Calculated properties

[r2SCAN] CdGa4Sb4Se [Cm]: enthalpy of formation = -0.32 eV per atom
[r2SCAN] Cu2SSeTeZr [C2/m, No. 12], T/K = 300: phonon frequency at 50% of cumulative κ_lat (grain size 100 nm) = 40 cm⁻¹, phonon frequency at 90% of cumulative κ_lat (grain size 100 nm) = 86 cm⁻¹
[SevenNet-0 (machine-learned potential)] Ba2InO6P [Fm-3m, No. 225], lattice parameters set to Ba2InSbO6 values: lowest optical phonon frequency at Γ (imaginary shown as negative) = -316.8 cm⁻¹
[MACE-MPA-0 (machine-learned potential)] NaSe2Tb [R-3m, No. 166], -3% (11-20) biaxial strain: average volume per atom = 25.3 Å³ per atom
[r2SCAN] Al8IrPd2 [C2/m, No. 12]: average volume per atom = 15.8 Å³ per atom
[r2SCAN] Al3CuHf2 [R-3m, No. 166]: enthalpy of formation = -0.50 eV per atom
[LDA] galena (lead sulfide) [Fm-3m, No. 225], -1.5% uniaxial strain parallel to [110]: lowest optical phonon frequency at Γ (imaginary shown as negative) = 93.11 cm⁻¹
[r2SCAN] HgZnS2 [Pmc21]: bulk modulus B = 67 GPa
[r2SCAN] AuPd2Sb [P4/mmm, No. 123]: calculated band gap = 0.00 eV
[r2SCAN] CaGeNi2 [P63/mmc, No. 194]: minimum nickel–germanium bond distance d_min = 2.37 angstrom, minimum calcium–nickel bond distance d_min = 2.81 angstrom
[PBEsol] As6BiK3Se12 [P-3, No. 147], neutral H at an interstitial site (H_i), 44-atom supercell, elemental reference states: E_form = 1.11 eV
[r2SCAN] CuPt5Y4 [C2/m, No. 12]: 4d orbital population per Y atom (occupied states) = 2.0, Y 4d-band center vs. EF (occupied states) = -2.92 eV, 5d orbital population per Pt atom (occupied states) = 9.1, Pt 5d-band center vs. EF (occupied states) = -3.38 eV, 3d orbital population per Cu atom (occupied states) = 9.7, Cu 3d-band center vs. EF (occupied states) = -2.77 eV